1. Y₅Mg₂Ni₂ (Cmce): DFT-r2SCAN real permittivity ε′ at 633 nm -5.4, optical dielectric constant (imaginary part, 633 nm) 18